Calculated properties

When Ba₂GeTe₄ (#11) (gap: G0W0) is calculated with G₀W₀@r2SCAN, the calculated least direct gap by G0W0, before the exciton is 1.74 eV.